TiSiC2 in P6_3mc | GGA-PBE | cell volume 94.86 Å³ | number of formula units Z 2
Au2LaSi2 in Fmmm | HSE06 hybrid DFT | cell volume (Z = 4) 389.2 Å³ | volume per atom 19.46 Å³
monoclinic HfO2 | DFT-LDA | cell volume (Z = 4) 132.0 Å³ | volume per atom 11.00 Å³
Sn2Ge7Si3 in P3m1 | r2SCAN+rVV10 | cell volume (12 atoms) 286.3 Å³
Li2Ba2LaP2 in R-3m | r2SCAN meta-GGA | cell volume (hexagonal axes) 634.0 Å³ | number of formula units Z 3
Rb3ClF2 in Immm | r2SCAN+rVV10 | cell volume 325.1 Å³ | number of formula units Z 2 | volume per atom 27.09 Å³
TaTiBO6 in P-42_1m | r2SCAN meta-GGA | cell volume (Z = 2) 163.4 Å³
MnGe in P6/mmm | GGA-PBEsol | cell volume 86.86 Å³ | number of formula units Z 3
K4Ni2VO6 in C2/m | PBE+U | cell volume (26 atoms) 444.3 Å³ | volume per atom 17.09 Å³
Ti4BO in P2/m | GGA-PBEsol | cell volume 76.64 Å³ | number of atoms in the cell 6 | volume per atom 12.77 Å³
SnMg2GeN4 in I-4 | GGA-PBEsol | cell volume 205.5 Å³ | number of formula units Z 2
SiICl2 in P2_1/c | rev-vdW-DF2 | cell volume 549.0 Å³ | number of formula units Z 4
BaTe4O9 in C2/c | r2SCAN0 | cell volume 1891 Å³ | number of atoms in the cell 112
GaIrO4 in I4_1md | HSE06 hybrid DFT | cell volume (24 atoms) 244.4 Å³
Ga2Ge2O7 in C2/m | SevenNet-l3i5 (machine-learned potential) | cell volume (22 atoms) 258.2 Å³
CO2 in R32 | GGA-PBE | cell volume (hexagonal axes, 27 atoms) 253.8 Å³ | volume per atom 9.399 Å³